Simulation summary

At the r2SCAN+rVV10 level, Fm3̄m Ag(110) grown on P4̄m2 InGaAs₂(100) [zincblende (110)] (remark: this method failed a lab check: work of separation) shows a work of separation of 1.30 J/m^2.

At the r2SCAN+rVV10 level, P3̄m1 Ag₂F(011̄1) grown on Cmcm YBO₃(100) (remark: this method failed a lab check: work of separation) shows a work of separation of 1.71 J/m^2.